formula  symmetry  functional  result
N$_5$Nb$_2$TiV$_2$  No. 156  r2SCAN+SOC  unit-cell volume 97.18 Å³; number of atoms in the cell 10
CuHfNaS$_3$  No. 63  HSEsol  unit-cell volume 453.6 Å³; number of formula units Z 4
Fe$_3$SiU$_2$  No. 194  MACE-MPA-0 (machine-learned potential)  unit-cell volume 170.1 Å³; number of formula units Z 2
Ga$_2$MgS$_2$Te$_2$  No. 5  MACE-MPA-0 (machine-learned potential)  unit-cell volume 393.9 Å³; number of formula units Z 2
Mg2Ni6B  Fm-3m  r²SCAN  unit-cell volume 402.5 Å³; number of formula units Z 4
CsHKSb  No. 156  PBEsol  unit-cell volume (4 atoms) 141.8 Å³
Au$_3$KNa$_2$P$_2$  No. 166  HSE06  unit-cell volume (hexagonal axes) 567.9 Å³; number of atoms in the cell 24
V3B2  P4/mbm  LDA  unit-cell volume 94.15 Å³; number of atoms in the cell 10; volume per atom 9.415 Å³
beta-cadmium tellurite  No. 62  vdW-DF-cx  unit-cell volume 1175 Å³; number of formula units Z 16
BaCuZn2  R3m  r²SCAN  unit-cell volume (hexagonal axes, 12 atoms) 282.3 Å³; volume per atom 23.53 Å³
RuSn$_2$Tm  No. 63  r²SCAN  unit-cell volume (Z = 4) 338.6 Å³; volume per atom 21.16 Å³
Sc4TiVNi6  C2/m  HISS  unit-cell volume 354.1 Å³; number of formula units Z 2
O$_6$RbTaTe  No. 74  HSE06  unit-cell volume 541.8 Å³; number of formula units Z 4
Ag2ZnSnS4  I-42m  PBEsol  unit-cell volume 354.7 Å³; number of formula units Z 2
Bi$_2$Ga$_4$PSb  No. 160  PBEsol  unit-cell volume (hexagonal axes) 668.6 Å³; number of formula units Z 3
silver cadmium iodide  No. 82  r2SCAN+rVV10  unit-cell volume 509.6 Å³; number of formula units Z 2
Ge$_4$ScZr  No. 216  HSE06  unit-cell volume (24 atoms) 445.4 Å³
Nb$_4$NiRu  No. 10  SG4  unit-cell volume 95.24 Å³; number of atoms in the cell 6
SSeV$_2$  No. 26  PET-OMat-S (machine-learned potential)  unit-cell volume 118.9 Å³; number of formula units Z 2; volume per atom 14.86 Å³
FeNi$_2$Pt$_2$Th  No. 38  r²SCAN  unit-cell volume 191.4 Å³; number of atoms in the cell 12
NbWS5  Pm  r2SCAN+rVV10  unit-cell volume (70 atoms) 1338 Å³
NpS$_3$Sc  No. 63  r²SCAN  unit-cell volume (Z = 4) 428.0 Å³
AgAlS$_4$Sn  No. 82  r²SCAN  unit-cell volume 338.5 Å³; number of atoms in the cell 14
Al$_3$As$_4$Ga$_2$P  No. 160  PBE+D3(BJ)  unit-cell volume (hexagonal axes) 673.3 Å³; number of formula units Z 3; volume per atom 22.44 Å³